| compound | symmetry | functional | result |
|---|---|---|---|
| Br2 I3 Ta1 | P-1, No. 2 | r2SCAN+rVV10 | unit cell volume (Z = 2) 433.8 Å³ |
| beta-As2Te3 | - | r2SCAN+D4 | unit cell volume (hexagonal axes) 428.0 Å³; number of formula units Z 3; volume per atom 28.53 Å³ |
| AgCd2AlSe4 | I-42m | HSE06 hybrid DFT | unit cell volume (Z = 2) 429.9 Å³ |
| Cu1 S2 Zn1 | P-4m2, No. 115 | DFT (PBE) | unit cell volume (4 atoms) 75.87 Å³; volume per atom 18.97 Å³ |
| 1T-NbTe2 | - | rVV10 | unit cell volume (3 atoms) 83.79 Å³ |
| Ba3MgTa2S9 | P-3m1 | r2SCAN meta-GGA | unit cell volume (15 atoms) 355.7 Å³ |
| N8 Si6 Sr1 | Imm2, No. 44 | PET-MAD-S 1.6 (machine-learned potential) | unit cell volume (30 atoms) 351.9 Å³; volume per atom 11.73 Å³ |
| Ag3 Cr1 | Pm-3m, No. 221 | DFT (PBEsol) | unit cell volume 65.89 Å³; number of formula units Z 1 |
| Ge1 Se1 | Amm2, No. 38 | rev-vdW-DF2 | unit cell volume 287.5 Å³; number of atoms in the cell 12 |
| Cd1 Te4 Zn3 | P-43m, No. 215 | r2SCAN meta-GGA | unit cell volume 241.4 Å³; number of formula units Z 1; volume per atom 30.18 Å³ |
| F3 K1 Li2 | Immm, No. 71 | MS1 | unit cell volume 138.8 Å³; number of formula units Z 2; volume per atom 11.57 Å³ |
| As1 P2 Sb1 Si2 Zn2 | P1, No. 1 | PET-MAD-S 1.6 (machine-learned potential) | unit cell volume (8 atoms) 171.8 Å³; volume per atom 21.48 Å³ |
| Mo8 W1 | I4/mmm, No. 139 | DFT (PBEsol) | unit cell volume (18 atoms) 276.7 Å³ |
| C1 N2 Nb3 | Immm, No. 71 | PET-OMAD-S (machine-learned potential) | unit cell volume 129.0 Å³; number of atoms in the cell 12; volume per atom 10.75 Å³ |
| Cr1 Ge1 Te2 | Pnnm, No. 58 | DFT-LDA | unit cell volume 193.1 Å³; number of atoms in the cell 8 |
| SrO2 | I4/mmm | SevenNet-0 (machine-learned potential) | unit cell volume 87.05 Å³; number of formula units Z 2 |